Computed values

Task: estimate the DFT (r2SCAN) result for TiAl on a GaP (001) substrate.
Answer: specific interface energy γ$_i$ 0.37 J m⁻²

Q: What does DFT (r2SCAN) give for NiSb on a Si (001) substrate?
A: The specific interface energy γ$_i$ is 0.716 J m⁻².

Q: What does DFT (r2SCAN) give for Sb on a CdS (000$\bar{1}$) substrate?
A: The specific interface energy γ$_i$ is 0.470 J m⁻².

Q: What does DFT (r2SCAN) give for SnP$_3$ on a Ge (001) substrate?
A: The specific interface energy γ$_i$ is 0.61 J m⁻².

Q: What does DFT (r2SCAN) give for YAu on a Cd$_2$SeTe (001) substrate?
A: The specific interface energy γ$_i$ is -0.91 J m⁻².

Task: estimate the DFT (r2SCAN) result for TiZn2 on H-terminated diamond(001).
Answer: specific interface energy γ$_i$ 1.71 J m⁻²

Q: What does DFT (r2SCAN) give for Ni$_2$Si on a Si (001) substrate, with interfacial Pt?
A: The specific interface energy γ$_i$ is 0.97 J m⁻².

Q: What does DFT (r2SCAN) give for TaNi$_2$ on a 6H-SiC (000$\bar{1}$) substrate?
A: The specific interface energy γ$_i$ is 1.64 J m⁻².

Task: estimate the DFT (r2SCAN) result for Sc$_5$Pb$_3$ on an AlGaN$_2$ (0001) substrate.
Answer: specific interface energy γ$_i$ 0.21 J m⁻²

Q: What does DFT (r2SCAN) give for Ti$_2$In$_5$ on a ZnO (000$\bar{1}$) substrate?
A: The specific interface energy γ$_i$ is -0.96 J m⁻².

Task: estimate the DFT (r2SCAN) result for LaPt$_5$ on an AlGaN$_2$ (10$\bar{1}$0) substrate.
Answer: specific interface energy γ$_i$ 1.25 J m⁻²

Task: estimate the DFT (r2SCAN) result for Ni$_2$In$_3$ on a Si (001) substrate.
Answer: specific interface energy γ$_i$ 0.64 J m⁻²

Task: estimate the DFT (r2SCAN) result for Ni2Si on InGaAs2(001).
Answer: specific interface energy γ$_i$ 1.45 J m⁻²

Task: estimate the DFT (r2SCAN) result for CaSi$_2$ on an AlGaN$_2$ (10$\bar{1}$0) substrate.
Answer: specific interface energy γ$_i$ 0.66 J m⁻²

Q: What does DFT (r2SCAN) give for Pb on an AlGaAs$_2$ (001) substrate?
A: The specific interface energy γ$_i$ is 0.590 J m⁻².

Task: estimate the DFT (r2SCAN) result for HfPt$_3$ on an AlP (001) substrate.
Answer: specific interface energy γ$_i$ 0.95 J m⁻²